Calculated properties

We ran GGA-PBEsol on SnPb3Se4 in Pm-3m (remark: doubtful: the cell and its end members may not have kept one structure) and found that its E_mix (ref. PbSe and SnSe, both Fm-3m) is 5.418 meV atom⁻¹.